CeYBr6 [C2/m] was studied in r2SCAN+rVV10, where its site moments (Ce) equals 1.01 μB.
Within r2SCAN+rVV10, Mg8Al11Sn8As27 [I-4] is found to have a shear modulus of 30 GPa and a Young's modulus of 77 GPa.
K2Zn5As4 [Cmcm] was studied in r2SCAN+rVV10, where its shear modulus equals 30 GPa and its Young's modulus equals 75 GPa.
Within HSE06 + spin-orbit coupling, Hg0.0625Zn0.9375Se0.5Te0.5/Al0.75Ga0.25As0.6875Sb0.3125 on InP(110) (remark: this method failed a lab check: barrier for electrons) is found to have an electron barrier from the first layer into the second of 0.295 eV.
Within DFT-r2SCAN, K2SeO3 [P-3m1] is found to have a hole mass (harmonic mean over directions) of 3.694 m_e and a highest zone-centre vibration of the computed cell of 833.5 cm⁻¹.
Hf2Zr4TiVN4 [Imm2] was studied in MACE-MPA-0 (machine-learned potential) (remark: doubtful: the cell and its end members may not have kept one structure), where its energy of mixing from HfZr2TiN2 and HfZr2VN2 in the Amm2 structure equals 6.830 meV/atom.
HfRh4Zn2Ge [P4/mmm] was studied in DFT-r2SCAN, where its shear modulus equals 78.0 GPa, its Young's modulus equals 208 GPa, its Poisson ratio equals 0.33, its density equals 11.6 g/cm³, its hydrostatic bulk modulus equals 207 GPa and its universal anisotropy index equals 0.79.
Within DFT-r2SCAN, Fr2RbPbF6 [Fm-3m] is found to have an electrons per atom (filled shells, Rb 4p) of 6.0, a band centre from the valence band top (filled shells, Rb 4p) of -9.41 eV, an electrons per atom (filled shells, Pb 6s) of 1.4, a band centre from the valence band top (filled shells, Pb 6s) of -5.87 eV, an electrons per atom (filled shells, Pb 6p) of 0.7 and a band centre from the valence band top (filled shells, Pb 6p) of -4.72 eV.
Holes in the valence band of pyrite-type MgF2 was studied in r2SCAN + spin-orbit coupling (remark: The holes are so heavy that they may hop rather than move in bands, which the calculation assumes), where its Seebeck coefficient at 300 K (doping 1e+18 per cm³) equals 821 μV/K, its Seebeck coefficient at 300 K (doping 1e+19 per cm³) equals 623 μV/K, its Seebeck coefficient at 300 K (doping 1e+20 per cm³) equals 426 μV/K and its Seebeck coefficient at 300 K (doping 1e+21 per cm³) equals 235 μV/K.
Within DFT-r2SCAN, LiAcMgPt2 [I-4m2] is found to have a reflectance (450 nm) of 43 %, a reflectance (550 nm) of 49 %, a reflectance (633 nm) of 51 % and a reflectance (650 nm) of 52 %.
Li4CeY3S8 [R-3m] was studied in DFT-r2SCAN, where its other spins edge below the valence band top equals 1.92 eV and its other spins edge above the conduction band bottom equals 0.05 eV.
Within r2SCAN+rVV10 with HSE06 band edges, a R-3m PtTe(0001)/I41/amd ZrSiO4(100) Schottky contact (remark: this method failed a lab check: a barrier's change between two metals on one substrate) is found to have an electron barrier of 2.31 eV and a hole barrier of 4.18 eV.
Ca2Pd2Cu [C2/c] was studied in DFT-r2SCAN, where its quadrupole coupling size (Pd) equals 195 MHz, its highest NQR line (Pd) equals 51.7 MHz, its field gradient Vzz (Cu) equals -3.85 ×10²¹ V/m², its field gradient's asymmetry (Cu) equals 0.40, its quadrupole coupling size (Cu) equals 20.5 MHz and its highest NQR line (Cu) equals 10.5 MHz.
Within DFT-r2SCAN, SrScGa2Al2 [P-3m1] is found to have a plasma frequency of 3.84 eV, a rms Fermi velocity of 4.84 ×10⁵ m/s, a resistivity times mean free path of 17.6 ×10⁻¹⁶ Ω m², a lowest plasma frequency of 3.69 eV, a highest plasma frequency of 3.91 eV and a resistivity times mean free path along best axis of 16.3 ×10⁻¹⁶ Ω m².
Within DFT-PBEsol, Ba2ZnTe2F2 [P-4m2] (+1.12% shear strain between [001] and [100]) is found to have a lowest optical phonon at the zone centre (negative if imaginary) of 60.18 cm⁻¹, a mean electronic relative permittivity of 5.865 and a long-wavelength refractive index (mean over directions) of 2.422.
Within DFT-r2SCAN, the (101) surface of Tl2Sb2O(PO4)2 [P21212] (remark: perhaps lowered by a distortion) is found to have a surface energy of 0.19 J/m².
Na4TeI2 [I4/mmm] was studied in r2SCAN+rVV10, where its calculated least direct gap equals 2.99 eV.
ilmenite CdSnO3 (-0.75% uniaxial strain along [11-20]) was studied in evGW0@r2SCAN, where its calculated band gap equals 2.71 eV. Experiment gives unstrained CdSnO3 (ilmenite, R-3) a band gap of 3.07 eV.
Within DFT-r2SCAN, BaCu(PO4)F [P212121] (remark: without LO-TO splitting) is found to have a highest zone-center phonon of 1119 cm⁻¹.
Within DFT-HSE06, Li2BaAs2 [I4/mmm] is found to have a calculated least direct gap of 1.07 eV and a calculated band gap with spin-orbit coupling of 0.58 eV.
Holes in the valence band of SrCaAs2 [P-62m] was studied in HSE06 + spin-orbit coupling, where its Seebeck coefficient at 900 K (doping 1e+18 per cm³) equals -191 μV/K, its Seebeck coefficient at 900 K (doping 1e+19 per cm³) equals 207 μV/K, its Seebeck coefficient at 900 K (doping 1e+20 per cm³) equals 201 μV/K and its Seebeck coefficient at 900 K (doping 1e+21 per cm³) equals 77 μV/K.
SrPd2Zn4 [P42/mnm] was studied in DFT-r2SCAN, where its electrons per atom (filled shells, Pd 4d) equals 9.6, its band centre from the Fermi level (filled shells, Pd 4d) equals -3.19 eV, its electrons per atom (filled shells, Zn 3d) equals 10 and its band centre from the Fermi level (filled shells, Zn 3d) equals -7.43 eV.
Sc2AsSe [R-3m] was studied in DFT-r2SCAN, where its mean Bader basin volume (Sc) equals 11.3 Å³, its mean Bader basin volume (As) equals 29.7 Å³ and its mean Bader basin volume (Se) equals 29.8 Å³.
BaPt3Al5 [Cmcm] was studied in DFT-r2SCAN, where its field gradient Vzz (Ba) equals 1.08 ×10²¹ V/m², its quadrupole coupling size (Ba) equals 6.16 MHz and its highest NQR line (Ba) equals 3.16 MHz.
NaBa4Sc2B8O18ICl2 [P42nm] was studied in DFT-r2SCAN, where its formation energy equals -2.91 eV per atom.
gamma-K2CO3 was studied in DFT-HSE06, where its calculated least direct gap equals 5.76 eV and its calculated band gap with spin-orbit coupling equals 5.76 eV.
Within DFT-r2SCAN, SrCaTi2O6 [Pmc21] (at 300 K) is found to have a cubic forces at classical thermal displacements percent of harmonic of 14, a four phonon percent of heat carrying phonons scattering of 10 and a tunnelling percent of conductivity of 37.
Within r2SCAN with HSE06 band edges, a Cl substitutional on C (Cl(C)) in 3C-SiC (remark: further charges may be stable) is found to have a unpaired electrons (charge +3) of 0.00, a unpaired electrons (charge +2) of 1 and a unpaired electrons (charge +1) of 0.00.
Y3NbO7 [P-1] was studied in DFT-r2SCAN, where its electron Frohlich coupling equals 4.56, its electron polaron binding equals 343 meV and its mean longitudinal polar phonon equals 70 meV.
IrAlSi [Amm2] was studied in DFT-r2SCAN, where its permittivity at 633 nm (ε1) equals 6.4 and its permittivity at 633 nm (ε2) equals 16.
LaCO3F [P-62m] (+2.4% shear strain between [0001] and [11-20]) was studied in HSE06+BSE (remark: doubtful), where its binding energy of the lowest direct exciton equals 1.604 eV, its energy of the lowest bright exciton equals 5.548 eV and its refractive index at 589 nm with excitons equals 1.783.
Zr9Mo4Si [P63/mmc] was studied in DFT-r2SCAN, where its colour CIELAB (L*) equals 82, its colour CIELAB (a*) equals -1, its colour CIELAB (b*) equals 2 and its colour CIELAB (C*) equals 2.